compound	symmetry	method	result
Sr2Pd6SiSb	C2/m	r²SCAN	enthalpy of formation -0.69 eV/atom
NbP2Se6	P1	r²SCAN	Curie point 19 K; mean-field ordering temperature 25 K; Curie-Weiss temperature θCW 25 K; bandwidth of the spin-wave dispersion 20 meV; spin stiffness D 94 meV Å²; exchange stiffness constant 0.16 pJ/m